According to hybrid DFT (HSE06), La2FeCoO6 (R-3) has a magnetic moment per formula unit of 5.0 μB.
At the PBEsol+SOC level, BaCuCrTe₃ (P2₁/m, No. 11) (remark: other calculations of this phase find no net moment) shows a total magnetic moment per formula unit of 3.02 μB.
According to DFT-PBEsol, Na2MoOCl5 (I4mm) (remark: another spin order may be lower) has a total spin moment per formula unit of 1.00 μB.
At the DFT (r2SCAN) level, Cu2CoSnSe4 (I-42m) shows a net magnetic moment of 0.00 μB per formula unit.
According to r²SCAN+rVV10, CaIn2Se3 (P-3m1) has a total spin moment of 0.00 μB per formula unit.
According to DFT-PBEsol, AuCu3-type LuPt₃ has a total magnetic moment of 0.00 μB per formula unit.
According to DFT (r2SCAN), SrAlGeO₃(BO₃) (R3̄, No. 148) has a total spin moment of 0.00 μB/formula unit.
At the DFT (r2SCAN) level, SmFe2Co2B (Cmm2) (remark: 4f moments left out) shows a total magnetic moment per formula unit of 0.00 μB.
At the DFT (r2SCAN) level, 1T-LiVS₂ shows a net moment of 0.00 μB/formula unit.
According to r²SCAN+rVV10, MgB₄O₆F₂ (P4₁2₁2, No. 92) has a net magnetic moment of 0.00 μB/formula unit.
According to r²SCAN+U, FeRhF6 (P-31c) has a net magnetic moment of 5.00 μB per formula unit.
At the r²SCAN+U+rVV10 level, RbNpVBr₆ (P3̄1c, No. 163) shows a total magnetic moment of 0.00 μB/formula unit.
According to r²SCAN+rVV10, Fr₂Sr₂BiAs (Pmma, No. 51) has a total spin moment of 0.00 μB/formula unit.
According to DFT-PBEsol, CrGe₂Se₂S (Immm, No. 71) (remark: another spin order may be lower) has a total magnetic moment of 4.00 μB per formula unit.
According to DFT (r2SCAN), VMoO5(OH) (Cm) has a total spin moment of 0.00 μB per formula unit.
According to DFT (r2SCAN), ScPuSe2 (R-3m) has a net magnetic moment of 5.7 μB/formula unit.